Calculated properties

crystal  space group  method  result
CNbSiTi  P-6m2  HSE06  cell volume V (8 atoms) 104.9 Å³
N2Sn3Y6  I4/mmm  SevenNet-0 (machine-learned potential)  cell volume V (22 atoms) 549.8 Å³
PtSeTe  P3m1  rev-vdW-DF2  cell volume V (Z = 1) 70.18 Å³
CdI2-type HfS2  -  PET-MAD-S 1.6+D3(BJ) (machine-learned potential)  cell volume V (Z = 1) 67.08 Å³